- Ni3Ge/InP (001) Schottky junction: r²SCAN with HSE06 band edges (remark: this method failed its lab check) n-type SBH 0.45 eV, p-type SBH 0.88 eV